{"formula": "Ho4MgS7", "sg": "C2/m, No. 12", "xc": "r2SCAN+rVV10", "remark": "4f moments left out", "total spin moment per formula unit [μB]": 0.00}
{"formula": "CrBiO3", "sg": "Pm-3m, No. 221", "xc": "r2SCAN meta-GGA", "remark": "not the ground state", "total spin moment per formula unit [μB]": 2.99}
{"formula": "MnCo2Al", "sg": "Fm-3m, No. 225", "xc": "optB88-vdW+SOC", "total spin moment per formula unit [μB]": 4.00}
{"formula": "HfVTe4", "sg": "P2/m", "xc": "HSEsol", "total spin moment per formula unit [μB]": 1.62}
{"formula": "Ta4B2O13", "sg": "P-1", "xc": "DFT (PBE)", "total spin moment per formula unit [μB]": 0.00}
{"formula": "Ca5Si3", "sg": "I4/mcm, No. 140", "xc": "r2SCAN meta-GGA", "total spin moment per formula unit [μB]": 0.00}
{"formula": "BaCuInS3", "sg": "Cmcm", "xc": "r2SCAN+rVV10", "total spin moment per formula unit [μB]": 0.00}
{"formula": "InGa2Se2S", "sg": "Cm, No. 8", "xc": "r2SCAN+rVV10", "total spin moment per formula unit [μB]": 0.00}
{"formula": "In3C2", "sg": "P2_1/m, No. 11", "xc": "r2SCAN meta-GGA", "total spin moment per formula unit [μB]": 0.00}
{"formula": "MnFeZn4", "sg": "P4/mmm", "xc": "MN15-L", "total spin moment per formula unit [μB]": 6.71}
{"formula": "beta-lead dioxide", "xc": "r2SCAN meta-GGA", "total spin moment per formula unit [μB]": 0.00}
{"formula": "DyAsTe", "sg": "P4/nmm, No. 129", "xc": "r2SCAN meta-GGA", "remark": "4f moments left out", "total spin moment per formula unit [μB]": 0.00}
{"formula": "inverse spinel magnesium orthostannate", "sg": "Imma, No. 74", "xc": "HSE06 hybrid DFT", "total spin moment per formula unit [μB]": 0.00}
{"formula": "copper hydrogen phosphate (CuHPO4)", "sg": "R-3, No. 148", "xc": "r2SCAN+U", "total spin moment per formula unit [μB]": 0.33}
{"formula": "CsIn4As3S2", "sg": "P-4m2, No. 115", "xc": "r2SCAN+rVV10", "total spin moment per formula unit [μB]": 0.00}
{"formula": "Fe5CoNi", "sg": "R3m", "xc": "r2SCAN meta-GGA", "remark": "another spin order may be lower", "total spin moment per formula unit [μB]": 16.55}
{"formula": "BaGaGeH", "sg": "P3m1, No. 156", "xc": "HSE06 hybrid DFT", "total spin moment per formula unit [μB]": 0.00}
{"formula": "La4SbTe7", "sg": "P-4m2, No. 115", "xc": "r2SCAN meta-GGA", "total spin moment per formula unit [μB]": 0.00}
{"formula": "Co3Ir4", "sg": "I4/mmm", "xc": "SOGGA", "remark": "another spin order may be lower", "total spin moment per formula unit [μB]": 4.39}
{"formula": "RuFe2Al3", "sg": "P4/mmm, No. 123", "xc": "MVS", "remark": "other calculations of this phase find no net moment", "total spin moment per formula unit [μB]": 3.93}
{"formula": "La2Mn2GeO7", "sg": "P-421m", "xc": "r2SCAN meta-GGA", "total spin moment per formula unit [μB]": 0.00}
{"formula": "PbNi2O3", "sg": "Cmmm, No. 65", "xc": "WC", "remark": "another spin order may be lower", "total spin moment per formula unit [μB]": 0.68}
{"formula": "BiGeTe3", "sg": "Cmc2_1, No. 36", "xc": "r2SCAN+rVV10", "total spin moment per formula unit [μB]": 0.00}
{"formula": "Ag2InGaSe4", "sg": "I-4, No. 82", "xc": "HSE06+D3", "total spin moment per formula unit [μB]": 0.00}
{"formula": "CaBC", "sg": "P-6m2, No. 187", "xc": "DFT (PBEsol)", "total spin moment per formula unit [μB]": 0.00}
{"formula": "MnFe", "sg": "P6mm, No. 183", "xc": "rev-vdW-DF2", "remark": "another spin order may be lower", "total spin moment per formula unit [μB]": 5.41}
{"formula": "Fe4Mo3O14", "sg": "P4_2/mnm, No. 136", "xc": "r2SCAN+U", "total spin moment per formula unit [μB]": 0.00}
{"formula": "Zr2CO", "sg": "R-3m", "xc": "r2SCAN meta-GGA", "total spin moment per formula unit [μB]": 0.00}
{"formula": "KLiBeF4", "sg": "P31c", "xc": "r2SCAN meta-GGA", "total spin moment per formula unit [μB]": 0.00}
{"formula": "EuSi6", "sg": "Cmcm, No. 63", "xc": "DFT-LDA", "total spin moment per formula unit [μB]": 6.94}
{"formula": "Ni4Ga5", "sg": "R-3m, No. 166", "xc": "DFT (PBE)", "total spin moment per formula unit [μB]": 0.00}
{"formula": "Th7N8", "sg": "Fm-3m, No. 225", "xc": "r2SCAN meta-GGA", "total spin moment per formula unit [μB]": 0.00}